DFT results

According to DFT (r2SCAN), GaP3O9 (P21/c) has a hydrostatic bulk modulus of 56.0 GPa.
At the DFT (r2SCAN) level, orthorhombic CuGeF5 (Immm) shows a hydrostatic bulk modulus of 48.1 GPa.
At the DFT (r2SCAN) level, rhombohedral KZr2(AsO4)3 (R-3c) shows a hydrostatic bulk modulus of 105 GPa.
At the DFT (r2SCAN) level, monoclinic cadmium metavanadate (CdV2O6) (C2/m) shows a hydrostatic bulk modulus of 21.1 GPa.
At the r2SCAN+rVV10 level, Cu2VS4 (P-42m) shows a hydrostatic bulk modulus of 23.9 GPa.
At the DFT (r2SCAN) level, YAgS2 (P2/m) shows a hydrostatic bulk modulus of 46.6 GPa.
According to DFT (r2SCAN), rhombohedral Hf3Ni8Ga (R3m) has a hydrostatic bulk modulus of 190 GPa.
At the DFT (r2SCAN) level, hexagonal Sr2NiZn2P3 (P6_3/mmc) shows a hydrostatic bulk modulus of 74.9 GPa.
At the DFT (r2SCAN) level, triclinic Bi3MgZn2O8 (P-1) shows a hydrostatic bulk modulus of 68.5 GPa.
At the DFT (r2SCAN) level, tetragonal Sc4TaIr5 (P4/mmm) shows a hydrostatic bulk modulus of 183 GPa.